1. hexagonal ZrMn6Sn6 (space group P6/mmm, hexagonal): r²SCAN volume of the conventional unit cell (Z = 1) 244.8 Å³, volume per atom 18.83 Å³
2. AlMo4Se8 (space group F-43m): r²SCAN unit cell volume 1077 Å³, number of atoms in the cell 52, volume per atom 20.72 Å³
3. orthorhombic HfSi2C3 (space group Imm2, orthorhombic): HSE06 cell volume 144.0 Å³, number of atoms in the cell 12
4. monoclinic Cu4Hf2Se5S (space group Pm, monoclinic): r²SCAN unit cell volume (12 atoms) 251.9 Å³